DFT results

According to the Bethe-Salpeter equation for an X-ray absorption spectrum (on r2SCAN's bands), Sc3BO6 [Pnma, #62] (element: O) (remark: at one of O's 4 sites) has a σ_abs at the first O K-edge XAS peak (BSE) of 1.30 Mb.
According to the Bethe-Salpeter equation for an X-ray absorption spectrum (on r2SCAN's bands), (OF2)(SF6) [P1] has a σ_abs at the first O K-edge XAS peak (BSE) of 10.4 Mb.